Crystal, Symmetry, Method, Result, experiment
monoclinic Ca₂Pd₂Bi₃, C2/m, r²SCAN+rVV10, energy above the convex hull 131 meV/atom; cohesive energy of the solid 3.58 eV per atom; density of states at the Fermi level 0.44 per eV per atom; bare Sommerfeld coefficient 7.21 mJ/(mol K²); crystallographic density D_x 8.59 g cm⁻³; formation energy per atom including spin-orbit coupling -0.553 eV per atom, -
orthorhombic Ca₃RhPd₂, Cmmm, DFT-r2SCAN, energy above the convex hull 56 meV/atom; cohesive energy of the solid 3.85 eV per atom; density of states at the Fermi level 0.37 per eV per atom; bare Sommerfeld coefficient 5.22 mJ/(mol K²); crystallographic density D_x 5.81 g cm⁻³, -
monoclinic Ni₂ZrTe₃, P2₁/m, r²SCAN+rVV10, energy above the convex hull 22 meV/atom; cohesive energy of the solid 4.47 eV per atom; density of states at the Fermi level 0.69 per eV per atom; bare Sommerfeld coefficient 9.78 mJ/(mol K²); crystallographic density D_x 6.83 g cm⁻³; formation energy per atom including spin-orbit coupling -0.581 eV per atom, -
orthorhombic niobium hemicarbide (Nb2C), Pbcn, DFT-r2SCAN, energy above the convex hull 17 meV/atom; cohesive energy of the solid 7.40 eV per atom; density of states at the Fermi level 0.38 per eV per atom; bare Sommerfeld coefficient 2.70 mJ/(mol K²); crystallographic density D_x 7.80 g cm⁻³, "Nb2C (Mo2C type, hexagonal, P63/mmc): density = 7.85 g/cm³ (calculated from the lattice); Nb2C (hexagonal, P63/mmc): cohesive energy = 8.1 eV per atom (atomization energy from thermochemical data at 298 K); Nb2C (orthorhombic): Sommerfeld coefficient = 0.84 mJ/(mol K²) (low-temperature specific heat)"
monoclinic Ba₂Pd₅B₄, C2/m, DFT-r2SCAN, energy above the convex hull 90 meV/atom; cohesive energy of the solid 4.93 eV per atom; density of states at the Fermi level 0.30 per eV per atom; bare Sommerfeld coefficient 7.8 mJ/(mol K²); crystallographic density D_x 7.83 g cm⁻³, -
tetragonal RhZn₂, I4₁/amd, DFT-r2SCAN, energy above the convex hull 27 meV/atom; cohesive energy of the solid 3.20 eV per atom; density of states at the Fermi level 0.35 per eV per atom; bare Sommerfeld coefficient 2.49 mJ/(mol K²); crystallographic density D_x 9.54 g cm⁻³, -
Ca4Pd4Sn3, C2/c, DFT-r2SCAN, energy above the convex hull 0.0 meV/atom; cohesive energy of the solid 3.97 eV per atom; density of states at the Fermi level 0.37 per eV per atom; bare Sommerfeld coefficient 9.6 mJ/(mol K²); crystallographic density D_x 6.13 g cm⁻³; formation energy per atom including spin-orbit coupling -0.831 eV per atom, -
ScIr4ZnGa2, P4/mmm, DFT-r2SCAN, energy above the convex hull 0.0 meV/atom; cohesive energy of the solid 5.61 eV per atom; density of states at the Fermi level 0.16 per eV per atom; bare Sommerfeld coefficient 3.04 mJ/(mol K²); crystallographic density D_x 14.8 g cm⁻³; formation energy per atom including spin-orbit coupling -0.624 eV per atom, -
orthorhombic YNiGa₃Al, Cmcm, DFT-r2SCAN, energy above the convex hull 70 meV/atom; cohesive energy of the solid 4.04 eV per atom; density of states at the Fermi level 0.31 per eV per atom; bare Sommerfeld coefficient 4.44 mJ/(mol K²); crystallographic density D_x 6.34 g cm⁻³, -
orthorhombic ordered LaIn₁.₅Al₀.₅, Fmmm, DFT-r2SCAN, energy above the convex hull 27 meV/atom; cohesive energy of the solid 3.72 eV per atom; density of states at the Fermi level 0.49 per eV per atom; bare Sommerfeld coefficient 3.45 mJ/(mol K²); crystallographic density D_x 6.55 g cm⁻³, -
monoclinic Fe₂Pd₅Au₂, C2/m, DFT-r2SCAN, energy above the convex hull 44 meV/atom; cohesive energy of the solid 4.19 eV per atom; density of states at the Fermi level 0.57 per eV per atom; bare Sommerfeld coefficient 12.06 mJ/(mol K²); crystallographic density D_x 12.74 g cm⁻³; formation energy per atom including spin-orbit coupling -0.119 eV per atom, -
tetragonal Ca₂MnPd₃Sb₄, P4̄m2, DFT-r2SCAN, energy above the convex hull 48 meV/atom; cohesive energy of the solid 3.70 eV per atom; density of states at the Fermi level 0.38 per eV per atom; bare Sommerfeld coefficient 8.8 mJ/(mol K²); crystallographic density D_x 6.87 g cm⁻³; formation energy per atom including spin-orbit coupling -0.709 eV per atom, -
hexagonal Zr₆NiTe₂, P6̄2m, DFT-r2SCAN, energy above the convex hull 0.0 meV/atom; cohesive energy of the solid 5.47 eV per atom; density of states at the Fermi level 0.50 per eV per atom; bare Sommerfeld coefficient 10.62 mJ/(mol K²); crystallographic density D_x 7.47 g cm⁻³; formation energy per atom including spin-orbit coupling -0.653 eV per atom, -
SrZn2Ga, Amm2, DFT-r2SCAN, energy above the convex hull 74 meV/atom; cohesive energy of the solid 2.21 eV per atom; density of states at the Fermi level 0.37 per eV per atom; bare Sommerfeld coefficient 3.44 mJ/(mol K²); crystallographic density D_x 5.49 g cm⁻³, -
GaCr2V2Se8, Imm2, DFT-r2SCAN, energy above the convex hull 9 meV/atom; cohesive energy of the solid 3.89 eV per atom; density of states at the Fermi level 0.12 per eV per atom; bare Sommerfeld coefficient 3.5 mJ/(mol K²); crystallographic density D_x 5.41 g cm⁻³, -
monoclinic La₃Ni₄Al₂, C2/m, DFT-r2SCAN, energy above the convex hull 6 meV/atom; cohesive energy of the solid 4.63 eV per atom; density of states at the Fermi level 0.75 per eV per atom; bare Sommerfeld coefficient 15.84 mJ/(mol K²); crystallographic density D_x 6.55 g cm⁻³, -